Computed values

SevenNet-l3i5 (machine-learned potential) gives Zr4PdPt3Si4 (Pm, #6) a unit cell volume (Z = 1) of 199.7 Å³.

DFT (LDA) gives PbTaCSn (P3m1, #156) a unit cell volume (12 atoms) of 244.5 Å³.

DFT-HSE06 gives Hf4PdIn (P2/m, #10) a cell volume V (6 atoms) of 125.9 Å³ and a volume per atom of 20.99 Å³.

DFT-PBEsol gives Nb3MnO6 (P6_322, #182) a unit-cell volume of 234.4 Å³ and a number of formula units Z of 2.

DFT-r2SCAN predicts that Sr2GeS4 (P2_1/m, #11) has a unit cell volume (Z = 2) of 355.3 Å³.

DFT-r2SCAN predicts that LaCuSe2 (C2/m, #12) has a volume of the conventional unit cell of 415.3 Å³ and a number of atoms in the cell of 16.

DFT-HSE06 predicts that ordered Rb0.4Na0.6Br (C2/m, #12) has a cell volume V of 668.3 Å³ and a number of atoms in the cell of 20.

rMS-RPBEl predicts that UPd4Al (F-43m, #216) has a conventional cell volume of 405.6 Å³ and a number of formula units Z of 4.

DFT (LDA) gives LaAg2InO4 (P-3m1) a volume of the conventional unit cell (Z = 1) of 133.7 Å³.

DFT-r2SCAN gives Ba2Sr2NiFeMo2O12 (R-3m, #166) a conventional cell volume (hexagonal axes) of 758.4 Å³, a number of formula units Z of 3 and a volume per atom of 12.64 Å³.

DFT-r2SCAN gives BaSiBr6 (Fm-3m, #225) a volume of the unit cell of 1392 Å³ and a number of formula units Z of 4.

DFT-r2SCAN gives KLi6RhO6 (R-3m, #166) a unit-cell volume (hexagonal axes, 42 atoms) of 405.3 Å³.

DFT (LDA) gives K2ZnO2 (I4/mmm, #139) a unit-cell volume of 180.1 Å³, a number of formula units Z of 2 and a volume per atom of 18.01 Å³.

revTPSS gives Ni2Mo3O8 (P6_3mc, #186) a cell volume V (Z = 2) of 282.6 Å³.

DFT-PBEsol predicts that HfZr3InBi (Amm2, #38) has a volume of the unit cell of 266.0 Å³ and a number of atoms in the cell of 12.

OFR2 predicts that Sc3PtAu2 (P4/mmm, #123) has a volume of the unit cell (6 atoms) of 111.0 Å³.

r2SCAN+rVV10 gives BaIn4Bi2 (P4_2/mnm, #136) a volume of the conventional unit cell of 445.1 Å³ and a number of formula units Z of 2.

DFT-PBE predicts that zinc-blende Sn0.5Ge0.5 has a unit cell volume (8 atoms) of 239.0 Å³.

MACE-MPA-0 (machine-learned potential) predicts that pre-perovskite lead(II) titanate has a conventional cell volume (Z = 8) of 616.4 Å³.

Tersoff (force field) gives SiGe7 (P-43m) a conventional cell volume of 178.2 Å³ and a number of formula units Z of 1.

DFT-r2SCAN gives KScTi2O6 (Fm-3m) a unit-cell volume of 453.4 Å³ and a number of atoms in the cell of 40.

DFT (LDA) predicts that BaCdSe2O6 (R-3, #148) has a unit cell volume (hexagonal axes) of 472.2 Å³ and a number of formula units Z of 3.

DFT-r2SCAN gives Sr4CoN3 (P2/m) a conventional cell volume of 559.4 Å³ and a number of formula units Z of 3.

EAM (force field) predicts that FeCu2 (Fmmm, #69) (remark: not the ground state) has a unit cell volume (Z = 4) of 143.0 Å³ and a volume per atom of 11.92 Å³.

PBE+U gives huntite-type GdAl3B4O12 a unit cell volume (hexagonal axes, 60 atoms) of 559.8 Å³.

PET-MAD-S 1.6 (machine-learned potential) predicts that cubic hafnium(IV) oxide has a unit cell volume of 129.1 Å³ and a number of atoms in the cell of 12.

r2SCAN+rVV10 predicts that AuRhGe2S6 (Pc) has a volume of the unit cell of 836.8 Å³ and a number of formula units Z of 4.

PBE+D3(BJ) predicts that Hf2TiSnS8 (Pm) has a cell volume (12 atoms) of 253.7 Å³ and a volume per atom of 21.14 Å³.

r2SCAN+D3(BJ)-ATM predicts that ordered Ge0.5Si0.5O2 (Cmmm, #65) has a volume of the unit cell of 101.8 Å³ and a number of atoms in the cell of 12.

r2SCAN+rVV10 gives Sc2Co (I4/mcm, #140) a unit cell volume of 222.4 Å³ and a number of atoms in the cell of 12.

DFT-PBEsol predicts that Tl2LaInO4 (P2/m) has a volume of the unit cell of 136.1 Å³ and a number of atoms in the cell of 8.

DFT-r2SCAN predicts that CrPt6Al (P4/mmm) has a cell volume (8 atoms) of 118.2 Å³ and a volume per atom of 14.78 Å³.